Simulation summary

crystal & symmetry & functional & result \\
\hline
MoTiNb2S8 & Pm & DFT-PBE & unit cell volume 230.8 Å³; number of formula units Z 1 \\
SnSi5C6 & Cm & DFT-PBE & unit cell volume (Z = 2) 272.2 Å³; volume per atom 11.34 Å³ \\